Crystal  Symmetry  System  Theory  Remark  Result
NiZn2  Pnma  -  DFT-r2SCAN  -  volumetric mass density 8.55 g cm⁻³; cohesion energy 2.72 eV atom⁻¹; total density of states (TDOS) at EF 0.437 per eV per atom
Ag₂SiS₃  P2₁/c  -  DFT-r2SCAN  -  frequency-pressure slope of the highest phonon mode 6.0 cm-1/GPa; −∂ln ν/∂ln V for the topmost phonon mode 0.42; smallest Gruneisen parameter of phonon modes at 50 cm-1 and above -0.21; modulus of volume elasticity 41 GPa
Rb₂As₃  Fmmm  -  r²SCAN+rVV10  -  square root of the per-axis mean-square displacement (MSD) of Rb at 298 K 0.164 angstrom; square root of the per-axis mean-square displacement (MSD) of As at 298 K 0.171 angstrom
InAuTi₄N₂  P6̄m2  -  DFT-r2SCAN  -  critical temperature for superconductivity with Coulomb parameter μ* = 0.10 0.72 K; critical temperature for superconductivity with Coulomb parameter μ* = 0.16 0.00 K
AuCN (gold monocyanide)  P6mm  -  PET-OMAD-S+D3(BJ) (machine-learned potential)  doubtful: it relaxed to a cell whose proportions differ from the given one's by over 8%  frequency of the lowest Γ-point optical mode (negative values denote imaginary frequencies) 211.4 1/cm
NiBaH₆  R3̄m  -  DFT-HSE06  -  calculated Eg^dir 3.48 eV; calculated band gap including spin-orbit coupling 3.19 eV
PdCa₆O₈  Fm3̄m  -  DFT-r2SCAN  -  Frohlich constant for electrons 2.47; electron-polaron binding energy Eb 160 meV; electron-polaron mass m_pol 1.5 m_e; αh 4.29; polaronic binding energy of a hole 286 meV
PdRh₂Hf₃  Cmmm  -  DFT-r2SCAN  -  ε2 at 0.5 eV excluding the intraband (Drude) term 77; ε2 at 0.75 eV excluding the intraband (Drude) term 33; ε2 at 1 eV excluding the intraband (Drude) term 21; ε2 at 1.25 eV excluding the intraband (Drude) term 13; ε2 at 1.5 eV excluding the intraband (Drude) term 10; ε2 at 2 eV excluding the intraband (Drude) term 8.5
AlZn₂Cu₅  I4/mmm  -  vdW-DF2  -  atomic volume 13 Å^3/atom
AlCa₃P₃  Pnma  -  DFT-r2SCAN  -  high-frequency edge of the phonon DOS 416 1/cm; highest zone-center longitudinal optical phonon frequency 416 1/cm; mean vibrational frequency 220 1/cm; θD (from mean phonon frequency) 422 K; largest phonon DOS gap 0 1/cm; zero-point vibrational energy 40.9 meV atom⁻¹
GaZn₂Ti₃  Cmmm  -  DFT-PBEsol  -  density of states within about 0.2 eV of the Fermi energy 0.923 states/eV per atom; VRH shear modulus G 53.80 GPa; E_VRH 141.3 GPa; Hill-averaged Poisson ratio 0.313; vL (polycrystal) 5.560 km s⁻¹; speed of sound (shear waves, polycrystal) 2.902 km s⁻¹
ordered Ta₂CSi₀.₅Ge₀.₅  P6̄m2  neutral V_C, 32-atom cell, from the pure elements  DFT-HSE06  doubtful: it includes the strain energy of another functional's geometry  defect formation energy 2.3 eV